r2SCAN run on alpha-Zn3(PO4)2 finished: highest polar longitudinal frequency = 1185 cm-1